compound	symmetry	case	method	remark	result
N	P6_3/mmc, no. 194	-	GLLB-SC	doubtful	directionally averaged hole effective mass (harmonic mean) 3.986 m₀
Ca2MgPt7P3	I-4m2	-	r²SCAN	-	Pt 5d electron count per atom (filled states) 9.0; platinum 5d band centre (filled states only, Fermi level at zero) -3.73 eV; P 3p electron count per atom (filled states) 3.8; phosphorus 3p band centre (filled states only, Fermi level at zero) -4.95 eV
PtGe2	P2_1/c, no. 14	-	r²SCAN	-	electronic density of states at the Fermi level N(EF) 0.40 per eV per atom
Ta2Ir2SnGe	Pm, no. 6	-	r²SCAN	-	formation energy from the elements -0.65 eV per atom
Cu3Au-type ZrPt3	-	+1.5% biaxial strain in (001), no Poisson relaxation	MACE-MPA-0 (machine-learned potential)	-	softest optical mode frequency at q = 0 (negative if unstable) 97.89 cm⁻¹
CdI2-type NiO2	-	vacant nickel site	r2SCAN+rVV10 with HSE06 band edges	further charges may be stable	unpaired electron number in the q = +1 state 1; unpaired electron number in the q = 0 state 4; unpaired electron number in the q = -1 state 3; unpaired electron number in the q = -2 state 2
Cr2RuSb6	Pmn2_1, no. 31	-	r2SCAN+rVV10	-	formation energy from the elements -0.15 eV per atom
MgxZn1−xO (x = 0.0625)–MgxZn1−xO (x = 0.1875) heterointerface, (0001) orientation, at the in-plane lattice constant of ZnO	-	-	HSE06 + SOC	this method failed a lab check: barrier for holes	ΔEv (Mg0.0625Zn0.9375O relative to Mg0.1875Zn0.8125O) 0.091 eV
La3Rh7Sb4	C2/m	-	r²SCAN	-	La 5d electron count per atom (filled states) 2.2; lanthanum 5d band centre (filled states only, Fermi level at zero) -2.79 eV; La 4f electron count per atom (filled states) 0.2; lanthanum 4f band centre (filled states only, Fermi level at zero) -1.93 eV; Rh 4d electron count per atom (filled states) 8.4; rhodium 4d band centre (filled states only, Fermi level at zero) -2.36 eV
ThAu	Cmcm	-	r²SCAN	-	mean Bader charge on thorium atoms 1.61 e; mean Bader charge on gold atoms -1.61 e
La3Ir0.375Ta0.625O7	Cmcm, no. 63	statistically disordered mixed crystal	r²SCAN	-	average sphere-integrated spin moment magnitude per Ir atom 0.80 μ_B
4H-SiC	-	silicon antisite on the carbon site adjacent to a vacant carbon site	HSE06	Si_C–v_C can rearrange into a lower defect	spin magnetic moment in the +2 charge state 0 μ_B; spin magnetic moment in the +1 charge state 1 μ_B; spin magnetic moment in the 0 charge state 0 μ_B; spin magnetic moment in the -1 charge state 1 μ_B
Nowotny phase Nb5Si3N	-	-	r²SCAN	-	PDOS(EF) of niobium 4d orbitals per eV per atom of Nb 0.54; PDOS(EF) of silicon 3p orbitals per eV per atom of Si 0.060; PDOS(EF) of nitrogen 2p orbitals per eV per atom of N 0.076
CsBa2Cl5	P2_1/c, no. 14	-	r2SCAN+rVV10	-	V/N 32.1 Å³/atom
PdCoO2(0001)/Hf3Ge2(100) interface	-	-	r2SCAN+rVV10	-	work of separation per unit area 5.41 J/m^2; shortest film–substrate distance 2.41 Å; Φ(PdCoO2) − Φ(Hf3Ge2) 1.01 eV
Ge	-	boron on a lattice site adjacent to silicon on a lattice site	r²SCAN	-	pairing energy for B_Ge (q = -1) + Si_Ge (q = 0) ⇌ (B_Ge-Si_Ge) (q = -1) (positive means attraction) 0.03 eV
K7LiCa8Bi8Cl48	P1, no. 1	-	HSEsol	-	theoretical Eg 4.94 eV
La2MgNiO6	R-3	-	phonons at Γ and the response to a field (r2SCAN+U)	-	total (electronic + ionic) dielectric constant passed to AMSET 23.2; effective polar optical phonon energy 50 meV
LiGaHfBr6	P-31c, no. 163	-	r2SCAN+rVV10	-	frequency of the uppermost Br NQR line 59.6 MHz
SrSeO4	P2_1/c, no. 14	structure relaxed at the r²SCAN level	G0W0 from PBE	-	theoretical Eg 6.99 eV
amorphous SiAsSe (atomic ratio Si:As:Se = 26:21:53)	-	-	r²SCAN	a learned potential made the glass	dielectric constant κ (static) 7.073
SrCaRh2N2	P-4m2	-	r²SCAN	-	V/N 17.3 Å³/atom
monolayer α-In2Se3 (tetrahedral In down)/Au(110) interface	-	-	r2SCAN+rVV10	-	rigid work of separation 0.634 J/m^2; monolayer–substrate separation 2.49 Å; WF of the contact 5.00 eV; ΔE_vac on adding the sheet 0.660 eV
Zn3BeS4	R3m, no. 160	-	HSE06+D3	-	formation energy from the elements -0.98 eV per atom